{"formula": "InRh2NiC", "sg": "P4/mmm", "xc": "SCAN+rVV10", "unit-cell volume (5 atoms) [Å³]": 63.58}
{"formula": "MgSnP2", "sg": "Ima2", "xc": "GGA-PBE", "unit cell volume [Å³]": 352.7, "number of atoms in the cell": 16}
{"formula": "AgLiS", "sg": "Cmcm", "xc": "GGA-PBEsol", "volume of the conventional unit cell [Å³]": 221.3, "number of formula units Z": 4, "volume per atom [Å³]": 18.45}
{"formula": "Zr4GaC2", "sg": "P63/mmc", "xc": "r²SCAN", "volume of the conventional unit cell [Å³]": 240.1, "number of atoms in the cell": 14}
{"formula": "AgGaSn", "sg": "Fmmm", "xc": "r²SCAN", "unit cell volume [Å³]": 507.8, "number of formula units Z": 8}
{"formula": "LaHS", "sg": "P63/mmc", "xc": "r²SCAN", "unit cell volume [Å³]": 109.0, "number of atoms in the cell": 6}
{"formula": "ZrMoPBr", "sg": "Pmm2", "xc": "GGA-PBE", "cell volume V [Å³]": 86.39, "number of atoms in the cell": 4}
{"formula": "EuCd2Sb2", "sg": "P-3m1", "xc": "r²SCAN", "unit cell volume [Å³]": 149.4, "number of atoms in the cell": 5}
{"formula": "CaPb4S5", "sg": "Immm", "xc": "r²SCAN", "volume of the unit cell (Z = 2) [Å³]": 521.1}
{"formula": "La3YRu4Pb4Si4", "sg": "Cm", "xc": "HSE", "unit-cell volume (Z = 2) [Å³]": 698.1, "volume per atom [Å³]": 21.82}
{"formula": "D1a MoNi4", "xc": "HISS", "unit cell volume (Z = 2) [Å³]": 110.8}
{"formula": "Ca2LaBiO6", "sg": "R-3", "xc": "HSE", "cell volume (hexagonal axes, 30 atoms) [Å³]": 458.3}
{"formula": "Ga4Al2P3N3", "sg": "Pm", "xc": "PET-OMat-S (machine-learned potential)", "cell volume V [Å³]": 187.9, "number of formula units Z": 1}
{"formula": "CrPt2", "sg": "Immm", "xc": "SOGGA", "remark": "not the ground state; doubtful", "unit cell volume [Å³]": 81.45, "number of atoms in the cell": 6}
{"formula": "ZrSe2", "sg": "P63/mmc", "xc": "GFN1-xTB (tight binding)", "remark": "doubtful: it relaxed to a cell whose proportions differ from the given one's by over 8%", "conventional cell volume (6 atoms) [Å³]": 143.5}
{"formula": "TiHg", "sg": "P4/nmm", "xc": "r²SCAN+D3(BJ)-ATM", "cell volume V (Z = 2) [Å³]": 74.95, "volume per atom [Å³]": 18.74}